DFT results

Q: What does r2SCAN+rVV10 give for tellurium (Te) (space group C2/m, #12)?
A: The electronic density of states N(EF) with SO coupling is 0.20 per eV per atom.

Task: estimate the DFT-HSE06 result for sodium nitride (Na3N) (space group Pm-3m, #221).
Answer: DOS within ~0.2 eV of EF 0.549 states/eV per atom and average electron speed at the Fermi level 1.261 10⁵ m/s

Q: What does DFT-HSE06 give for SrCoRuGe2 (space group I-4m2, #119)?
A: The lowest optical phonon frequency at Γ (imaginary shown as negative) is 127.2 cm-1.

Q: What does r2SCAN+rVV10 give for RuI2Cl (space group Amm2, #38)?
A: The absolute value of eQV_zz/h at the chlorine nucleus is 40.0 MHz and the highest-frequency Cl NQR line is 20.0 MHz.